Crystal  Symmetry  Functional  Result
TeSe₂  #4  r²SCAN+rVV10  barrier height for polarisation switching, upper bound 12.3 meV/atom; upper limit on the depth of the polar energy well -5.1 meV/atom; upper bound on the ideal switching field 2.0 MV/cm; total-energy difference E(nonpolar reference) − E(polar) 12.3 meV/atom
C₆H₂Ag₂N₂O₄  #78  r²SCAN+rVV10  barrier height for polarisation switching, upper bound 200 meV/atom; upper limit on the depth of the polar energy well 181 meV/atom; upper bound on the ideal switching field 204 MV/cm; total-energy difference E(nonpolar reference) − E(polar) 181 meV/atom
C₅H₁₂CdCl₃N  #9  r²SCAN+rVV10  barrier height for polarisation switching, upper bound 579 meV/atom; total-energy difference E(nonpolar reference) − E(polar) 310 meV/atom
V5O12  P1  r²SCAN+U  barrier height for polarisation switching, upper bound 304 meV/atom